compound  symmetry  method  result
Ag5MgY2  No. 139  r2SCAN meta-GGA  zz component of the Y electric-field-gradient tensor in its principal axis system -1.75 ×10²¹ V/m²; asymmetry parameter η of the Y EFG tensor 0.00; zz component of the Mg electric-field-gradient tensor in its principal axis system -0.38 ×10²¹ V/m²; asymmetry parameter η of the Mg EFG tensor 0.00; magnitude of C_Q(Mg) 1.83 MHz; highest nuclear quadrupole resonance frequency of magnesium 0.550 MHz
Pt3PdNi3  No. 148  r2SCAN meta-GGA  zz component of the Ni electric-field-gradient tensor in its principal axis system 2.05 ×10²¹ V/m²; magnitude of C_Q(Ni) 8.01 MHz; highest nuclear quadrupole resonance frequency of nickel 4.13 MHz; zz component of the Pd electric-field-gradient tensor in its principal axis system 1.44 ×10²¹ V/m²; asymmetry parameter η of the Pd EFG tensor 0.00
RhNb3Ti4  No. 47  r2SCAN meta-GGA  zz component of the Rh electric-field-gradient tensor in its principal axis system 7.89 ×10²¹ V/m²; asymmetry parameter η of the Rh EFG tensor 0.65
ZrFr2Te3O12  No. 166  r2SCAN meta-GGA  zz component of the Te electric-field-gradient tensor in its principal axis system -18.4 ×10²¹ V/m²; asymmetry parameter η of the Te EFG tensor 0.31
C9H6BrClO  P21/c  r2SCAN+rVV10  zz component of the O electric-field-gradient tensor in its principal axis system -16.5 ×10²¹ V/m²; asymmetry parameter η of the O EFG tensor 0.23; magnitude of C_Q(O) 10.2 MHz; highest nuclear quadrupole resonance frequency of oxygen 3.04 MHz; zz component of the Br electric-field-gradient tensor in its principal axis system 74.6 ×10²¹ V/m²; asymmetry parameter η of the Br EFG tensor 0.04
W3Ru  Pm-3n  r2SCAN meta-GGA  zz component of the W electric-field-gradient tensor in its principal axis system -1.06 ×10²¹ V/m²; asymmetry parameter η of the W EFG tensor 0.00; zz component of the Ru electric-field-gradient tensor in its principal axis system 0.00 ×10²¹ V/m²
Rh3VMg2  No. 123  r2SCAN meta-GGA  zz component of the Mg electric-field-gradient tensor in its principal axis system 0.06 ×10²¹ V/m²; asymmetry parameter η of the Mg EFG tensor 0.00; magnitude of C_Q(Mg) 0.273 MHz; highest nuclear quadrupole resonance frequency of magnesium 0.082 MHz; zz component of the V electric-field-gradient tensor in its principal axis system 1.87 ×10²¹ V/m²; asymmetry parameter η of the V EFG tensor 0.00
Cs2Sb2OF10  No. 13  r2SCAN meta-GGA  zz component of the Cs electric-field-gradient tensor in its principal axis system 3.34 ×10²¹ V/m²; asymmetry parameter η of the Cs EFG tensor 0.95; magnitude of C_Q(Cs) 0.277 MHz; highest nuclear quadrupole resonance frequency of cesium 0.054 MHz; zz component of the Sb electric-field-gradient tensor in its principal axis system -6.23 ×10²¹ V/m²; asymmetry parameter η of the Sb EFG tensor 0.48
TiMgLa2O6  No. 14  r2SCAN meta-GGA  zz component of the La electric-field-gradient tensor in its principal axis system -11.2 ×10²¹ V/m²; asymmetry parameter η of the La EFG tensor 0.34; magnitude of C_Q(La) 55.7 MHz; highest nuclear quadrupole resonance frequency of lanthanum 11.8 MHz; zz component of the Mg electric-field-gradient tensor in its principal axis system -0.126 ×10²¹ V/m²; asymmetry parameter η of the Mg EFG tensor 0.85
In2Mg2Ca2N  No. 141  r2SCAN meta-GGA  zz component of the N electric-field-gradient tensor in its principal axis system 3.19 ×10²¹ V/m²; asymmetry parameter η of the N EFG tensor 0.00; magnitude of C_Q(N) 1.58 MHz; highest nuclear quadrupole resonance frequency of nitrogen 1.18 MHz
Ga2ZnY2  No. 12  r2SCAN meta-GGA  zz component of the Zn electric-field-gradient tensor in its principal axis system 3.63 ×10²¹ V/m²; asymmetry parameter η of the Zn EFG tensor 0.46; magnitude of C_Q(Zn) 10.7 MHz; highest nuclear quadrupole resonance frequency of zinc 3.10 MHz
K2LiSbBr6  R-3  r2SCAN+rVV10  zz component of the Br electric-field-gradient tensor in its principal axis system 24.3 ×10²¹ V/m²; asymmetry parameter η of the Br EFG tensor 0.02; magnitude of C_Q(Br) 181 MHz; highest nuclear quadrupole resonance frequency of bromine 90.6 MHz
ZnNd2BaS5  No. 140  r2SCAN meta-GGA  zz component of the Ba electric-field-gradient tensor in its principal axis system -4.27 ×10²¹ V/m²; asymmetry parameter η of the Ba EFG tensor 0.00; magnitude of C_Q(Ba) 24.4 MHz; highest nuclear quadrupole resonance frequency of barium 12.2 MHz; zz component of the Zn electric-field-gradient tensor in its principal axis system -2.98 ×10²¹ V/m²; asymmetry parameter η of the Zn EFG tensor 0.00
Ba4GeP4  P42/nmc  r2SCAN+rVV10  zz component of the Ba electric-field-gradient tensor in its principal axis system -5.97 ×10²¹ V/m²; asymmetry parameter η of the Ba EFG tensor 0.83; magnitude of C_Q(Ba) 34.1 MHz; highest nuclear quadrupole resonance frequency of barium 18.9 MHz; zz component of the Ge electric-field-gradient tensor in its principal axis system 0.31 ×10²¹ V/m²; asymmetry parameter η of the Ge EFG tensor 0.00
Al2Sr3Ge4  No. 12  r2SCAN meta-GGA  zz component of the Al electric-field-gradient tensor in its principal axis system 1.66 ×10²¹ V/m²; asymmetry parameter η of the Al EFG tensor 0.77; magnitude of C_Q(Al) 5.87 MHz; highest nuclear quadrupole resonance frequency of aluminum 1.61 MHz
InLa2  No. 63  r2SCAN meta-GGA  zz component of the In electric-field-gradient tensor in its principal axis system 13.1 ×10²¹ V/m²; asymmetry parameter η of the In EFG tensor 0.33; magnitude of C_Q(In) 244 MHz; highest nuclear quadrupole resonance frequency of indium 40.3 MHz
YInAl  P-6m2  r2SCAN meta-GGA  zz component of the Al electric-field-gradient tensor in its principal axis system 1.04 ×10²¹ V/m²; asymmetry parameter η of the Al EFG tensor 0.00; magnitude of C_Q(Al) 3.68 MHz; highest nuclear quadrupole resonance frequency of aluminum 1.10 MHz
MnSnF6  R-3  r2SCAN+U  zz component of the Mn electric-field-gradient tensor in its principal axis system -0.68 ×10²¹ V/m²; asymmetry parameter η of the Mn EFG tensor 0.04; magnitude of C_Q(Mn) 5.42 MHz; highest nuclear quadrupole resonance frequency of manganese 1.63 MHz; zz component of the Sn electric-field-gradient tensor in its principal axis system -0.88 ×10²¹ V/m²; asymmetry parameter η of the Sn EFG tensor 0.01
SnTe2  No. 61  r2SCAN+rVV10  zz component of the Sn electric-field-gradient tensor in its principal axis system 0.34 ×10²¹ V/m²; asymmetry parameter η of the Sn EFG tensor 0.40; zz component of the Te electric-field-gradient tensor in its principal axis system 59.9 ×10²¹ V/m²; asymmetry parameter η of the Te EFG tensor 0.02
α-AlNaO2  -  r2SCAN meta-GGA  zz component of the Na electric-field-gradient tensor in its principal axis system -1.83 ×10²¹ V/m²; asymmetry parameter η of the Na EFG tensor 0.00; magnitude of C_Q(Na) 4.61 MHz; highest nuclear quadrupole resonance frequency of sodium 2.30 MHz; zz component of the Al electric-field-gradient tensor in its principal axis system 0.81 ×10²¹ V/m²; asymmetry parameter η of the Al EFG tensor 0.00
AlCrW2  No. 71  r2SCAN meta-GGA  zz component of the Al electric-field-gradient tensor in its principal axis system -1.01 ×10²¹ V/m²; asymmetry parameter η of the Al EFG tensor 0.77; magnitude of C_Q(Al) 3.59 MHz; highest nuclear quadrupole resonance frequency of aluminum 0.988 MHz
Ir3Co2V4  No. 12  r2SCAN meta-GGA  zz component of the Co electric-field-gradient tensor in its principal axis system 2.80 ×10²¹ V/m²; asymmetry parameter η of the Co EFG tensor 0.76; magnitude of C_Q(Co) 28.5 MHz; highest nuclear quadrupole resonance frequency of cobalt 5.72 MHz
Ga5IrSc2  No. 139  r2SCAN meta-GGA  zz component of the Sc electric-field-gradient tensor in its principal axis system -2.42 ×10²¹ V/m²; asymmetry parameter η of the Sc EFG tensor 0.07; magnitude of C_Q(Sc) 12.9 MHz; highest nuclear quadrupole resonance frequency of scandium 2.76 MHz
Zn6PdTi5  No. 71  r2SCAN meta-GGA  zz component of the Pd electric-field-gradient tensor in its principal axis system -2.74 ×10²¹ V/m²; asymmetry parameter η of the Pd EFG tensor 0.95; magnitude of C_Q(Pd) 43.8 MHz; highest nuclear quadrupole resonance frequency of palladium 11.7 MHz